## Mg4In3Bi4 (Immm)
r2SCAN+rVV10 results
CIELAB lightness: 82
CIELAB a* (+ red, − green): 1
color parameter b*: -2
C*: 2

## Ag2InMg8 (Imm2, orthorhombic)
r²SCAN results
CIELAB lightness: 92
CIELAB a* (+ red, − green): 0.00
color parameter b*: 0.00
C*: 0.00